First-principles data

1. tetragonal GdRhAsO (No. 129): DFT-r2SCAN E_above_hull 0.0 meV atom⁻¹, cohesion energy 5.89 eV/atom, total density of states (TDOS) at E_F 0.45 per eV per atom, bare linear specific-heat coefficient γ_b 4.28 mJ/(mol K²), mass per unit volume 8.75 g/cm^3
2. tetragonal HfZr6Al (No. 123): DFT-r2SCAN E_above_hull 65 meV atom⁻¹, cohesion energy 5.61 eV/atom, total density of states (TDOS) at E_F 1.18 per eV per atom, bare linear specific-heat coefficient γ_b 22.24 mJ/(mol K²), mass per unit volume 7.07 g/cm^3, DFT+SOC formation energy -0.103 eV/atom
3. hexagonal V4GaC3 (No. 194): DFT-r2SCAN E_above_hull 0.0 meV atom⁻¹, cohesion energy 6.15 eV/atom, total density of states (TDOS) at E_F 0.36 per eV per atom, bare linear specific-heat coefficient γ_b 6.80 mJ/(mol K²), mass per unit volume 6.22 g/cm^3
4. orthorhombic Zr6AlC4 (No. 63): DFT-r2SCAN E_above_hull 25 meV atom⁻¹, cohesion energy 7.06 eV/atom, total density of states (TDOS) at E_F 0.39 per eV per atom, bare linear specific-heat coefficient γ_b 10.1 mJ/(mol K²), mass per unit volume 6.10 g/cm^3
5. Ti4CoAu (P4/mmm): DFT-r2SCAN E_above_hull 73 meV atom⁻¹, cohesion energy 4.80 eV/atom, total density of states (TDOS) at E_F 0.54 per eV per atom, bare linear specific-heat coefficient γ_b 7.62 mJ/(mol K²), mass per unit volume 7.90 g/cm^3, DFT+SOC formation energy -0.332 eV/atom
6. Ti3MnRu2Al3 (P-62m): DFT-r2SCAN E_above_hull 128 meV atom⁻¹, cohesion energy 5.01 eV/atom, total density of states (TDOS) at E_F 0.45 per eV per atom, bare linear specific-heat coefficient γ_b 9.54 mJ/(mol K²), mass per unit volume 6.11 g/cm^3
7. monoclinic Sr3AgGa3 (No. 12): DFT-r2SCAN E_above_hull 55 meV atom⁻¹, cohesion energy 2.82 eV/atom, total density of states (TDOS) at E_F 0.71 per eV per atom, bare linear specific-heat coefficient γ_b 11.69 mJ/(mol K²), mass per unit volume 4.81 g/cm^3
8. PuRe2SiC (Cmcm): DFT-r2SCAN E_above_hull 0.0 meV atom⁻¹, cohesion energy 6.54 eV/atom, total density of states (TDOS) at E_F 0.62 per eV per atom, bare linear specific-heat coefficient γ_b 7.35 mJ/(mol K²), mass per unit volume 13.88 g/cm^3, DFT+SOC formation energy -0.414 eV/atom
9. monoclinic Nb2SiTe4 (No. 10): r²SCAN+rVV10 E_above_hull 48 meV atom⁻¹, cohesion energy 4.57 eV/atom, total density of states (TDOS) at E_F 0.24 per eV per atom, bare linear specific-heat coefficient γ_b 3.99 mJ/(mol K²), mass per unit volume 6.64 g/cm^3, DFT+SOC formation energy -0.512 eV/atom
10. hexagonal PuPtIn (No. 189): DFT-r2SCAN E_above_hull 0.0 meV atom⁻¹, cohesion energy 4.70 eV/atom, total density of states (TDOS) at E_F 0.96 per eV per atom, bare linear specific-heat coefficient γ_b 6.81 mJ/(mol K²), mass per unit volume 13.66 g/cm^3, DFT+SOC formation energy -0.903 eV/atom
11. monoclinic Y4CPS2 (No. 10): DFT-r2SCAN E_above_hull 29 meV atom⁻¹, cohesion energy 6.00 eV/atom, total density of states (TDOS) at E_F 0.20 per eV per atom, bare linear specific-heat coefficient γ_b 3.76 mJ/(mol K²), mass per unit volume 4.66 g/cm^3
12. orthorhombic Y2RhAuGa4 (No. 38): DFT-r2SCAN E_above_hull 44 meV atom⁻¹, cohesion energy 4.36 eV/atom, total density of states (TDOS) at E_F 0.37 per eV per atom, bare linear specific-heat coefficient γ_b 6.96 mJ/(mol K²), mass per unit volume 8.48 g/cm^3, DFT+SOC formation energy -0.815 eV/atom
13. tetragonal La2IrPt3Sb4 (No. 115): DFT-r2SCAN E_above_hull 85 meV atom⁻¹, cohesion energy 5.11 eV/atom, total density of states (TDOS) at E_F 0.38 per eV per atom, bare linear specific-heat coefficient γ_b 9.0 mJ/(mol K²), mass per unit volume 11.23 g/cm^3, DFT+SOC formation energy -0.861 eV/atom
14. orthorhombic VRuB3 (No. 63): DFT-r2SCAN E_above_hull 57 meV atom⁻¹, cohesion energy 6.46 eV/atom, total density of states (TDOS) at E_F 0.47 per eV per atom, bare linear specific-heat coefficient γ_b 5.55 mJ/(mol K²), mass per unit volume 7.13 g/cm^3
15. tetragonal La2Pd3ZnP4 (No. 115): DFT-r2SCAN E_above_hull 85 meV atom⁻¹, cohesion energy 4.51 eV/atom, total density of states (TDOS) at E_F 0.37 per eV per atom, bare linear specific-heat coefficient γ_b 8.6 mJ/(mol K²), mass per unit volume 7.19 g/cm^3
16. monoclinic Ba2Mn5Ge4 (No. 12): DFT-r2SCAN E_above_hull 42 meV atom⁻¹, cohesion energy 3.65 eV/atom, total density of states (TDOS) at E_F 0.36 per eV per atom, bare linear specific-heat coefficient γ_b 9.3 mJ/(mol K²), mass per unit volume 5.61 g/cm^3
17. cubic TiPdCuSn (No. 216): DFT-r2SCAN E_above_hull 116 meV atom⁻¹, cohesion energy 4.35 eV/atom, total density of states (TDOS) at E_F 0.48 per eV per atom, bare linear specific-heat coefficient γ_b 4.56 mJ/(mol K²), mass per unit volume 8.81 g/cm^3, DFT+SOC formation energy -0.358 eV/atom
18. monoclinic Pd2Cu5Au5 (No. 12): DFT-r2SCAN E_above_hull 55 meV atom⁻¹, cohesion energy 3.78 eV/atom, total density of states (TDOS) at E_F 0.27 per eV per atom, bare linear specific-heat coefficient γ_b 7.6 mJ/(mol K²), mass per unit volume 14.29 g/cm^3, DFT+SOC formation energy -0.060 eV/atom
19. Li3Pb2NpSe6 (C2/m): r²SCAN+rVV10 E_above_hull 48 meV atom⁻¹, cohesion energy 3.81 eV/atom, total density of states (TDOS) at E_F 0.30 per eV per atom, bare linear specific-heat coefficient γ_b 8.6 mJ/(mol K²), mass per unit volume 6.65 g/cm^3, DFT+SOC formation energy -1.088 eV/atom
20. Nb5Mn4P4 (I4/m): DFT-r2SCAN E_above_hull 8 meV atom⁻¹, cohesion energy 5.31 eV/atom, total density of states (TDOS) at E_F 0.53 per eV per atom, bare linear specific-heat coefficient γ_b 16.1 mJ/(mol K²), mass per unit volume 7.49 g/cm^3
21. Mg5In2Si2 (Cmce): DFT-r2SCAN E_above_hull 77 meV atom⁻¹, cohesion energy 2.61 eV/atom, total density of states (TDOS) at E_F 0.27 per eV per atom, bare linear specific-heat coefficient γ_b 5.67 mJ/(mol K²), mass per unit volume 3.55 g/cm^3
22. V3FePd12 (P4/mmm): DFT-r2SCAN E_above_hull 3 meV atom⁻¹, cohesion energy 4.49 eV/atom, total density of states (TDOS) at E_F 0.50 per eV per atom, bare linear specific-heat coefficient γ_b 19.0 mJ/(mol K²), mass per unit volume 10.61 g/cm^3
23. Cu2Au5 (C2/c): DFT-r2SCAN E_above_hull 29 meV atom⁻¹, cohesion energy 3.57 eV/atom, total density of states (TDOS) at E_F 0.29 per eV per atom, bare linear specific-heat coefficient γ_b 4.76 mJ/(mol K²), mass per unit volume 16.5 g/cm^3, DFT+SOC formation energy -0.017 eV/atom
24. tetragonal Y2Pd4ZnSn3 (No. 115): DFT-r2SCAN E_above_hull 86 meV atom⁻¹, cohesion energy 4.32 eV/atom, total density of states (TDOS) at E_F 0.51 per eV per atom, bare linear specific-heat coefficient γ_b 12.1 mJ/(mol K²), mass per unit volume 8.23 g/cm^3, DFT+SOC formation energy -0.724 eV/atom
25. orthorhombic MnRh3Al4 (No. 47): DFT-r2SCAN E_above_hull 39 meV atom⁻¹, cohesion energy 5.16 eV/atom, total density of states (TDOS) at E_F 0.35 per eV per atom, bare linear specific-heat coefficient γ_b 6.64 mJ/(mol K²), mass per unit volume 7.33 g/cm^3
26. orthorhombic Sr3Mg4Ge4 (No. 71): DFT-r2SCAN E_above_hull 14 meV atom⁻¹, cohesion energy 3.10 eV/atom, total density of states (TDOS) at E_F 0.10 per eV per atom, bare linear specific-heat coefficient γ_b 2.5 mJ/(mol K²), mass per unit volume 4.05 g/cm^3
27. monoclinic Ce5CmN6 (No. 12): DFT-r2SCAN E_above_hull 4 meV atom⁻¹, cohesion energy 6.04 eV/atom, total density of states (TDOS) at E_F 0.89 per eV per atom, bare linear specific-heat coefficient γ_b 2.51 ×10⁻⁴ k_B/K per atom, mass per unit volume 8.76 g/cm^3, M_tot 3.71 μB per formula unit
28. Sc3Bi2 (P4/m): r²SCAN+rVV10 E_above_hull 43 meV atom⁻¹, cohesion energy 4.26 eV/atom, total density of states (TDOS) at E_F 0.72 per eV per atom, bare linear specific-heat coefficient γ_b 8.50 mJ/(mol K²), mass per unit volume 7.13 g/cm^3, DFT+SOC formation energy -0.689 eV/atom
29. Mn3Pd12As (P4/mmm): DFT-r2SCAN E_above_hull 57 meV atom⁻¹, cohesion energy 4.18 eV/atom, total density of states (TDOS) at E_F 0.64 per eV per atom, bare linear specific-heat coefficient γ_b 24.2 mJ/(mol K²), mass per unit volume 10.57 g/cm^3
30. rhombohedral Cs2Mg3ScF12 (No. 166): DFT-r2SCAN E_above_hull 30 meV atom⁻¹, cohesion energy 4.71 eV/atom, total density of states (TDOS) at E_F 0.47 per eV per atom, bare linear specific-heat coefficient γ_b 19.8 mJ/(mol K²), mass per unit volume 3.56 g/cm^3
31. tetragonal CaIrPtGa2 (No. 129): DFT-r2SCAN E_above_hull 28 meV atom⁻¹, cohesion energy 4.91 eV/atom, total density of states (TDOS) at E_F 0.35 per eV per atom, bare linear specific-heat coefficient γ_b 4.10 mJ/(mol K²), mass per unit volume 10.3 g/cm^3, DFT+SOC formation energy -0.777 eV/atom
32. monoclinic Ni3Zn7 (No. 12): DFT-r2SCAN E_above_hull 38 meV atom⁻¹, cohesion energy 2.60 eV/atom, total density of states (TDOS) at E_F 0.38 per eV per atom, bare linear specific-heat coefficient γ_b 8.9 mJ/(mol K²), mass per unit volume 8.49 g/cm^3